r²SCAN run on TcBa2NaN4 (space group Pmmn, No. 59) finished: energy above the ground-state hull = 0.0 meV/atom, cohesive energy = 4.60 eV per atom, mass density = 4.98 g/cm^3